Computed values

## P21/c NdSe2(100) on F-43m GaAs(100), fit 2
r2SCAN+rVV10 with HSE06 band edges results
remark: 4f levels left out
valence band step from GaAs to NdSe₂: -0.575 eV
conduction band step from GaAs to NdSe₂: -1.44 eV

## TiHfSb (Pnma)
r2SCAN results
theoretical bandgap energy: 0.00 eV

## IrTiMnO₆ (P312)
r2SCAN+U results
D_calc: 6.87 g cm⁻³
decomposition energy ΔEd (compound minus competing phases): 119 meV/atom
total DOS at the Fermi energy: 0.16 per eV per atom

## TaMg (P4/nmm)
r2SCAN results
enthalpy of formation: 0.02 eV per atom

## Al₃As₂Sb (I4̄m2), biaxially strained by +0.75% in the (110) plane
PET-OMat-S+D3(BJ) (machine-learned potential) results
E(ε) − E(0): 0.753 meV/atom
average in-plane stress (tensile positive): 0.670 GPa

## Cd0.25Zn0.75O/ZnO on In0.25Ga0.75N(0001)
HSE06 + spin-orbit coupling results
remark: this method failed a lab check: barrier for holes
valence band step from ZnO to Cd₀.₂₅Zn₀.₇₅O: 0.106 eV

## PbFCl-type CaHCl, electrons as charge carriers
r2SCAN + spin-orbit coupling results
Seebeck coefficient at room temperature and a carrier concentration of 1e+18 cm⁻³: -447 μV K⁻¹
Seebeck coefficient at room temperature and a carrier concentration of 1e+19 cm⁻³: -253 μV K⁻¹
Seebeck coefficient at room temperature and a carrier concentration of 1e+20 cm⁻³: -93 μV K⁻¹
Seebeck coefficient at room temperature and a carrier concentration of 1e+21 cm⁻³: -23 μV K⁻¹

## Cu₂CaO₃ (Pmmn)
HSE03 results
DOS within ~0.4 eV of EF: 0.212 states/eV per atom

## Co-Zr-Y-Fe glass (14 at.% Zr, 12 at.% Y and 11 at.% Fe, balance Co)
r2SCAN results
remark: a learned potential made the glass
material density: 7.48 g cm⁻³

## Al₂Fr₃H₉ (P6₃/mmc)
r2SCAN results
electron mass m* in the basal (ab) plane: 0.51 m₀
electron effective mass along the c axis: 0.44 m₀

## BaTeS₃(001) surface (Pnma), slab thickness = 22.0 Å
HSE06 results
theoretical bandgap energy: 2.82 eV

## AlGaIr₄Co₂ (P4/mmm)
PBEsol results
remark: without LO-TO splitting
highest-frequency Γ mode without LO–TO splitting: 345 1/cm

## hexagonal MnBi(101̄0)/cubic CrN(100)
r2SCAN+rVV10 results
remark: this method failed a lab check: work of separation
work per unit area to separate the interface into two free surfaces: 0.70 J/m²

## SnCdNa₂S₄ (I4̄)
r2SCAN+rVV10 and r2SCAN results
largest longitudinal component of the piezoelectric stress tensor in any direction: 0.49 C/m2
absolute hydrostatic piezoelectric constant dh: 0.0 pC/N
highest electromechanical coupling constant K² (thickness mode): 6.9 %
maximum thickness-shear electromechanical coupling coefficient k²: 34.6 %
maximum effective transverse piezoelectric coefficient e31,f: 1.09 C/m2
highest piezoelectric harvester figure of merit: 13.5 GPa

## ZnRb₂H₄ (Pnma)
r2SCAN results
energy above the ground-state hull: 0.0 meV/atom
cohesive energy of the solid: 2.08 eV per atom
D_calc: 3.10 g cm⁻³

## Mo2Rh3Pt3 (Pm)
r2SCAN results
elastic constant C11: 443 GPa
elastic constant C12: 218 GPa
elastic constant C13: 201 GPa
elastic constant C22: 467 GPa
elastic constant C23: 211 GPa
elastic constant C33: 442 GPa

## SnRh₅ (Cmmm)
r2SCAN results
DOS within ~0.4 eV of EF: 1.133 states/eV per atom

## Y12Ni6Sn (Im-3)
r2SCAN results
atomic volume: 24.3 Å³/atom

## HfMgO₃ (R3̄)
r2SCAN results
lattice parameter a: 5.303 Å
unit-cell parameter c: 14.12 Å
D_calc: 7.266 g cm⁻³
mean NN distance: 2.033 Å

## WYB₄ (Pbam)
GW (G0W0 from HSE06) results
theoretical bandgap energy: 0.46 eV

## Cu₄Ni₂Ca (I4/mmm)
r2SCAN results
modulus of the nickel nuclear quadrupole coupling e²Qq/h: 0.681 MHz
highest pure quadrupole resonance frequency of nickel: 0.340 MHz
electric field gradient Vzz at Cu: 4.50 ×10²¹ V/m²
ηQ(Cu): 0.93
modulus of the copper nuclear quadrupole coupling e²Qq/h: 23.9 MHz
highest pure quadrupole resonance frequency of copper: 13.6 MHz

## Ru₃Zr₂Sb₂ (R3m)
HSE06 + spin-orbit coupling results
intrinsic Seebeck coefficient along the a axis at 900 K: 563 μV K⁻¹
undoped c-axis Seebeck coefficient at 900 K: 464 μV K⁻¹

## Tl₄KF₁₂ (Im3̄)
r2SCAN results
Fermi-level DOS including spin-orbit effects: 0.07 per eV per atom

## tetragonal HfO₂(001)/cubic SrZrO₃(100), fit 2
r2SCAN+rVV10 results
work per unit area to separate the interface into two free surfaces: 1.69 J/m²
shortest interfacial contact distance: 2.05 Å
interface dipole Δ: 1.71 eV